First-principles data

According to r2SCAN, RhBeB (Pmn21) has a volume of the conventional unit cell (6 atoms) of 58.92 Å³.

At the r2SCAN level, orthorhombic Ca2CuSi (#38) shows a unit-cell volume of 193.0 Å³, a number of atoms in the cell of 8 and a volume per atom of 24.13 Å³.

According to r2SCAN, Rb2ZnGeSe4 (I-42m) has a conventional cell volume of 455.8 Å³ and a number of formula units Z of 2.

According to r2SCAN, tetragonal CuGa2AsS2 (#119) has a unit cell volume of 239.6 Å³, a number of formula units Z of 2 and a volume per atom of 19.97 Å³.

At the r2SCAN+rVV10 level, orthorhombic rubidium calcium bromide (#62) shows a unit cell volume of 654.2 Å³ and a number of formula units Z of 4.

At the GFN1-xTB (tight binding) level, monoclinic tungsten sulfoselenide (#8) shows a cell volume V of 320.3 Å³ and a number of formula units Z of 6.

At the PBEsol level, orthorhombic HfRh (#51) shows a unit cell volume (Z = 6) of 202.4 Å³.

According to HSE06+D3, orthorhombic sulphur dioxide (#41) has a unit-cell volume of 227.9 Å³ and a number of atoms in the cell of 12.

At the HSE06 level, orthorhombic ordered Ba0.5Sr0.5Cu2 (#71) shows a unit cell volume of 292.4 Å³ and a number of atoms in the cell of 12.

At the PBEsol level, monoclinic PdPtGeSi (#6) shows a cell volume V (Z = 2) of 123.0 Å³ and a volume per atom of 15.37 Å³.

At the PET-MAD-S 1.6 (machine-learned potential) level, orthorhombic PbCdTe2 (#31) (remark: doubtful: it relaxed to a cell whose proportions differ from the given one's by over 8%) shows a unit cell volume (Z = 2) of 288.8 Å³.

At the PW91 level, tetragonal WTi3 (#123) shows a volume of the conventional unit cell (4 atoms) of 67.07 Å³.

At the MACE-MPA-0 (machine-learned potential) level, Li3FeN2 (Ibam) shows a conventional cell volume (Z = 4) of 222.5 Å³.

At the PBEsol level, WNi12Sn2Te2 (I4mm) shows a unit-cell volume (Z = 2) of 457.0 Å³.

According to r2SCAN, rhombohedral La2SnTe (#166) has a cell volume V (hexagonal axes, 12 atoms) of 427.4 Å³ and a volume per atom of 35.62 Å³.

According to r2SCAN+U, manganochromite (manganese chromite) has a volume of the unit cell of 603.7 Å³ and a number of atoms in the cell of 56.